Computed values

r²SCAN predicts that monoclinic B5P2AsSb2 in C2, No. 5 has a unit cell volume (Z = 2) of 287.3 Å³ and a volume per atom of 14.36 Å³.

r²SCAN gives SrZn2AlGe in Imm2 a unit cell volume (Z = 2) of 200.7 Å³.

r²SCAN+rVV10 gives tetragonal TlAlF4 (thallium tetrafluoroaluminate) in P4/mmm, No. 123 a unit cell volume (6 atoms) of 82.44 Å³ and a volume per atom of 13.74 Å³.

GGA-PBEsol gives AgAu in P4/mmm a unit cell volume of 33.48 Å³ and a number of atoms in the cell of 2.